* monoclinic Cu2(NO3)4·5H2O (No. 15): r²SCAN+rVV10 shifted to the HSE06 gap E_onset (direct absorption, α = 1/μm) 4.33 eV, theoretical optical absorption onset relative to Eg 0.01 eV, E_onset (direct absorption, α = 10/μm) 5.44 eV, direct absorption coefficient at 589 nm 0.00 per μm, limiting efficiency of a 0.5-micrometre-thick solar cell based on the direct absorption spectrum 0.0 %
* tetragonal ZrIn2 (No. 141): DFT (r2SCAN) g(EF) 0.32 per eV per atom